First-principles data

Ag$_2$YSb$_2$ (space group Cmcm, orthorhombic) by r2SCAN → states at the Fermi level per eV per atom of its element (Y 4d) 0.33, states at the Fermi level per eV per atom of its element (Ag 4d) 0.039, states at the Fermi level per eV per atom of its element (Sb 5s) 0.028, states at the Fermi level per eV per atom of its element (Sb 5p) 0.30
Pd$_6$MnV (space group P4/mmm, tetragonal) by r2SCAN → states at the Fermi level per eV per atom of its element (V 3d) 1.04, states at the Fermi level per eV per atom of its element (Mn 3d) 0.13, states at the Fermi level per eV per atom of its element (Pd 4d) 0.59